| crystal | symmetry | theory | result |
|---|---|---|---|
| MnCrSb2O8 | Cmmm | r2SCAN+U | E_above_hull 18 meV per atom; calculated density 6.00 g cm⁻³; E_form (SOC) -1.888 eV atom⁻¹ |
| K₂UPuO₆ | #225 | r2SCAN | E_above_hull 41 meV per atom; crystal binding energy relative to isolated atoms 5.78 eV atom⁻¹; calculated density 6.84 g cm⁻³; E_form (SOC) -3.072 eV atom⁻¹ |
| K3ScIn2O6 | C2/m | r2SCAN | E_above_hull 21 meV per atom; crystal binding energy relative to isolated atoms 4.57 eV atom⁻¹; calculated density 4.74 g cm⁻³ |
| CrIrI6 | C2 | r2SCAN+U+rVV10 | E_above_hull 11 meV per atom; calculated density 6.21 g cm⁻³; E_form (SOC) -0.351 eV atom⁻¹ |
| C₄H₁₂Cl₃CuN₂ | #15 | r2SCAN+rVV10 | E_above_hull 105 meV per atom; crystal binding energy relative to isolated atoms 3.87 eV atom⁻¹; calculated density 1.97 g cm⁻³ |
| C₂₀H₂₀Cl₂N₂O₄ | #2 | r2SCAN+rVV10 | E_above_hull 246 meV per atom; crystal binding energy relative to isolated atoms 4.90 eV atom⁻¹; calculated density 1.53 g cm⁻³ |
| RbHg(OCN)₃ | #62 | r2SCAN | E_above_hull 188 meV per atom; crystal binding energy relative to isolated atoms 4.89 eV atom⁻¹; calculated density 3.55 g cm⁻³; E_form (SOC) -0.626 eV atom⁻¹ |
| C₉H₁₈N₄O₂ | #2 | r2SCAN+rVV10 | E_above_hull 130 meV per atom; crystal binding energy relative to isolated atoms 4.40 eV atom⁻¹; calculated density 1.39 g cm⁻³ |